First-principles data

vdW-DF-cx gives almandine (Fe$_3$Al$_2$Si$_3$O$_{12}$) a heat of formation of -2.32 eV atom⁻¹. Experiment gives Fe3Al2Si3O12 (Ia-3d) a formation enthalpy of -2.7287 eV/atom (almandine, 298 K, assessed for consistency with phase equilibria). DFT (r2SCAN) gives the (110) surface of C15 LaMg2 in Fd-3m (ending in half a plane of Mg over LaMg) a surface energy γ of 0.93 J/m^2. r2SCAN+U+rVV10 gives VMoO$_5$ in P4/n, No. 85 a first-neighbor distance r(V–O) of 1.61 angstrom and a first-neighbor distance r(Mo–O) of 1.76 angstrom. r2SCAN+rVV10 predicts that the (111) surface of antifluorite K$_2$PtBr$_6$ (terminated by KBr$_3$ over Pt, from the bulk band edges) has an E$_{vac}$ − E$_{CBM}$ of 5.23 eV.